vanadium thallium fluoride (VTl2F4) (I4/mmm, no. 139)
functional: DFT-LDA
near-Fermi-level density of states (DOS, window half-width ≈ 0.2 eV): 0.402 states/eV per atom
spin polarization ratio near the Fermi energy: 80.59 %
maximum local spin moment: 2.824 μ_B

intermetallic Ti2Ni (I4/mcm, no. 140)
functional: SCAN+rVV10
near-Fermi-level density of states (DOS, window half-width ≈ 0.2 eV): 1.370 states/eV per atom

AgGaSSe (C2/m, no. 12), on the lattice of InGaSSe
functional: SCAN+rVV10
near-Fermi-level density of states (DOS, window half-width ≈ 0.2 eV): 0.457 states/eV per atom

GeSSc2Te3 (R3m, no. 160), +0.5% biaxial strain in the (0001) plane
functional: HSE06 hybrid DFT
near-Fermi-level density of states (DOS, window half-width ≈ 0.2 eV): 0.208 states/eV per atom

intermetallic TiNbPt3Al3 (Pmm2, no. 25)
functional: BLYP
near-Fermi-level density of states (DOS, window half-width ≈ 0.2 eV): 0.646 states/eV per atom

GeSe3 (P21/m), -0.8% biaxial strain in the (001) plane
functional: rev-vdW-DF2
near-Fermi-level density of states (DOS, window half-width ≈ 0.2 eV): 0.104 states/eV per atom
strain energy per atom: 0.660 meV/atom
direction-averaged in-plane stress σip (positive for tension): -0.488 GPa

Mg2ScPd3 (P4/mmm), -1.5% uniaxial strain along [110]
functional: rev-vdW-DF2
near-Fermi-level density of states (DOS, window half-width ≈ 0.2 eV): 0.448 states/eV per atom
uniaxial stress σ (positive in tension): -2.050 GPa

intermetallic Ir2ZnAl (Fm-3m, no. 225)
functional: HSE06 hybrid DFT
near-Fermi-level density of states (DOS, window half-width ≈ 0.2 eV): 0.188 states/eV per atom
mean carrier speed at the Fermi energy: 12.61 10⁵ m/s

scandium titanium nitride (Sc2Ti6N) (Fm-3m, no. 225), +1.5% uniaxial strain along [001]
functional: r2SCAN meta-GGA
near-Fermi-level density of states (DOS, window half-width ≈ 0.2 eV): 1.212 states/eV per atom
strain energy per atom: 0.561 meV/atom
uniaxial stress σ (positive in tension): 0.716 GPa

Ta5Cr4Ni (P4/mmm)
functional: MS1
near-Fermi-level density of states (DOS, window half-width ≈ 0.2 eV): 0.922 states/eV per atom

tantalum sulfide (TaS2), two-dimensional (2D) nanosheet, two layers, turned 180°, S over S
functional: r2SCAN+D3(BJ)
near-Fermi-level density of states (DOS, window half-width ≈ 0.2 eV): 0.759 states/eV per atom
bilayer binding energy: 0.289 J m⁻²

intermetallic PuGa2 (P6/mmm, no. 191)
functional: PBEsol+SOC
near-Fermi-level density of states (DOS, window half-width ≈ 0.2 eV): 1.972 states/eV per atom
maximum local spin moment: 4.704 μ_B
largest magnitude of the atomic orbital moment μL: 2.253 μ_B